Q: What does r²SCAN+rVV10 give for Tl3AsPo3 in R3m, no. 160?
A: The electrons per atom (filled shells, Tl 6s) is 1.9, the band centre from the Fermi level (filled shells, Tl 6s) is -5.45 eV, the electrons per atom (filled shells, Tl 6p) is 1.2, the electrons per atom (filled shells, As 4s) is 1.8, the band centre from the Fermi level (filled shells, As 4s) is -11.06 eV and the electrons per atom (filled shells, As 4p) is 3.2.

Q: What does DFT (r2SCAN) give for SiO2 in C2/c?
A: The electrons per atom (filled shells, Si 3p) is 0.9, the band centre from the valence band top (filled shells, Si 3p) is -4.57 eV, the electrons per atom (filled shells, O 2p) is 5.2 and the band centre from the valence band top (filled shells, O 2p) is -2.71 eV.